Computed values

r2SCAN run on Ba2Mg3AgSn4 (P-4m2) finished: worst-axis ρ0λ = 54.9 ×10⁻¹⁶ Ω m²
r2SCAN run on ordered CaCuSb0.5P0.5 (P-6m2) finished: worst-axis ρ0λ = 384 ×10⁻¹⁶ Ω m²
r2SCAN run on BaAgGa2Ge (Imm2) finished: worst-axis ρ0λ = 29.9 ×10⁻¹⁶ Ω m²
r2SCAN run on K2Pd3Tl (R-3m) finished: worst-axis ρ0λ = 33.0 ×10⁻¹⁶ Ω m²
r2SCAN run on MgIr3 (Cmmm) finished: worst-axis ρ0λ = 8.10 ×10⁻¹⁶ Ω m²
r2SCAN run on Zr3Ni (Pnma) finished: worst-axis ρ0λ = 54.0 ×10⁻¹⁶ Ω m²
r2SCAN run on Nb2FeCo9 (P4/mmm) finished: worst-axis ρ0λ = 31.4 ×10⁻¹⁶ Ω m², degree of spin polarization of the current = -27 %
r2SCAN run on Mg3CrAu12 (P4/mmm) finished: worst-axis ρ0λ = 12.1 ×10⁻¹⁶ Ω m², degree of spin polarization of the current = -2 %
r2SCAN run on Ag2NiO2 (C2/m) finished: worst-axis ρ0λ = 43.3 ×10⁻¹⁶ Ω m²
r2SCAN run on Sc5CuAl4 (P4/mmm) finished: worst-axis ρ0λ = 22.7 ×10⁻¹⁶ Ω m², degree of spin polarization of the current = 8 %
r2SCAN run on TiMo3Mn2B4 (Amm2) finished: worst-axis ρ0λ = 29.4 ×10⁻¹⁶ Ω m²
r2SCAN+rVV10 run on K4P3 (Cmcm) finished: worst-axis ρ0λ = 849 ×10⁻¹⁶ Ω m²